First-principles data

Ta4RuCo (I422) | DFT (r2SCAN) | C33 369.3 GPa | C44 58.86 GPa | ν (Hill average) 0.371 | polycrystalline P-wave velocity 4.616 km s⁻¹ | polycrystalline shear wave velocity 2.089 km s⁻¹ | Debye temperature from elastic wave velocities 277.1 K
magnesium indium iron chloride MgInFeCl₆ (No. 149) | MS-B86bl | magnetic moment 0.43 μB per atom
CaPtN (P42/mmc), on the lattice of BaPtN | LAK | density of states N(E) averaged over approximately E_F ± 0.2 eV 0.321 states/eV per atom
AgCu₂SbSe₄(102) (No. 121), terminated by 2 Se, with AgCu₂Sb beneath | DFT (r2SCAN) | electron work function 5.43 eV